GeMoO5 (P2/c); r2SCAN+U+rVV10; bulk modulus 56 GPa
Zr2Rh4Ir2B (I4/mmm); DFT-r2SCAN; states at the Fermi level 0.55 per eV per atom
Ho7Au2Te2 (C2/m); DFT-r2SCAN; elastic constant (C44) 39.3 GPa; elastic constant (C55) 34.9 GPa; elastic constant (C66) 40.8 GPa; elastic constant (C15) -0.4 GPa; elastic constant (C25) 1.2 GPa; elastic constant (C35) 1.2 GPa
BaLaV2O6 (barium lanthanum vanadium oxide) (P4/mmm, No. 123), double counting: following, bands: pbesol, kelvin: 600; PBEsol+DMFT at 600 K, paramagnetic; paramagnet's gap by DMFT 0.0 eV; mass enhancement by DMFT 2.52; electronic heat capacity coefficient γ by DMFT, per formula unit 33.6 mJ/(mol K²); paramagnet's largest lasting local moment along one axis by DMFT 1.00 μB; largest instantaneous local moment along one axis by DMFT 1.77 μB
K3SbSe4 (R3c); r2SCAN+rVV10; mean on site force constant (K) 31 N/m; mean on site force constant (Sb) 244 N/m; mean on site force constant (Se) 86 N/m
R-3m PdCoO2(01-12) on Fm-3m KBr(100); r2SCAN+rVV10 with HSE06 band edges (remark: this method failed a lab check: a barrier's change between two metals on one substrate); electron barrier 2.79 eV; hole barrier 2.73 eV
Y2ZnB2 (yttrium zinc boride) (Cmmm, No. 65); DFT-r2SCAN; reflectance (450 nm) 42 %; reflectance (550 nm) 44 %; reflectance (633 nm) 40 %; reflectance (650 nm) 39 %
Am3SbO3 (C2/m, No. 12); DFT-r2SCAN; net moment 2.6 μB per atom